Computed values

| Formula | Space group | Case | Theory | Remark | Optical constant k at λ = 589 nm |
|---|---|---|---|---|---|
| TiPd3 | Pmmn, no. 59 | - | PBEsol | doubtful: two programs disagree under PBEsol | 3.513 |
| Li4CdN2 | C2/m, no. 12 | -2.4% biaxial strain in the (0001) plane | r2SCAN+D4 | doubtful | 0.278 |